Simulation summary

DFT-r2SCAN predicts that orthorhombic BaGeO₃ has a C44 of 17.9 GPa, a C55 of 23.7 GPa and a C66 of 41.8 GPa.